1. 75.2In2O3–8.3Ga2O3–16.5SiO2 glass (mol%): r2SCAN with HSE06's shift (remark: a learned potential made the glass) refractive index at 633 nm 2.052
2. VNO (P21/c): PET-OMAD-S (machine-learned potential) (remark: without LO-TO splitting) highest zone-center phonon 772 cm-1
3. NaCa3Mg3FeSi8O24 (#3): r2SCAN+U nearest neighbours (Si–O) 1.58 Å, nearest neighbours (Fe–O) 1.95 Å, nearest neighbours (Mg–O) 2.04 Å, nearest neighbours (Ca–O) 2.33 Å, nearest neighbours (Na–O) 2.38 Å
4. La3Ag4Sn2Ge2 (#71): r2SCAN meta-GGA field gradient Vzz (Ag) -3.73 ×10²¹ V/m², field gradient's asymmetry (Ag) 0.29, field gradient Vzz (Sn) -11.7 ×10²¹ V/m², field gradient's asymmetry (Sn) 0.83, field gradient Vzz (Ge) 7.24 ×10²¹ V/m², field gradient's asymmetry (Ge) 0.86
5. ordered Cd0.8Zn0.2S0.8Te0.2 (#160), Al substituting for Cd (site 4 of 4), substituted fraction x = 1/16: HSE06 hybrid DFT substitution energy 0.21 eV
6. nickel dioxide (#166), temp. 300 K: r2SCAN+U+rVV10 lattice thermal conductivity (a) 410 W/(m K), lattice thermal conductivity (b) 410 W/(m K), lattice thermal conductivity (c) 5.7 W/(m K)
7. Hg2GaBr (#11): r2SCAN+rVV10 nearest neighbours (Ga–Br) 2.81 Å, nearest neighbours (Hg–Hg) 3.07 Å
8. LaHPo (#187), vanadium substituting for La: r2SCAN with HSE06 band edges unpaired electrons (charge +1) 3, unpaired electrons (charge -1) 3
9. NH4V(NH3)O(PO4) (#4): r2SCAN+U+rVV10 gap slope with pressure 16.3 meV/GPa, computed gap slope with log volume -0.74 eV, computed least direct gap slope with log volume -0.60 eV, log moment slope with log volume 0.05, hydrostatic bulk modulus 45.7 GPa
10. CaMg6VO8 (P4/mmm), at 300 K: r2SCAN+U frequency below which heat is carried in 100 nm grains (50%) 160 cm-1, frequency below which heat is carried in 100 nm grains (90%) 335 cm-1
11. Co3Mn3V2O16 (P1): r2SCAN+U elastic constant (C45) 0.6 GPa, elastic constant (C46) 0.0 GPa, elastic constant (C56) -1.0 GPa
12. ordered CdSe0.25S0.75 (#31): r2SCAN+rVV10 elastic constant (C44) 13.4 GPa, elastic constant (C55) 13.4 GPa, elastic constant (C66) 14.5 GPa